First-principles data

Compound & Space group & System & Functional & Result \\
\hline
K$_{2}$ZnZrSe$_{3}$S & Cm & elements: metals & r2SCAN+rVV10 & energy of the cheapest swap of two unlike atoms 1.52 eV \\
InAl$_{5}$N$_{4}$As$_{2}$ & R3 & biaxially strained by +1.6% in the (0001) plane & r2SCAN & volume 16.1 Å³/atom \\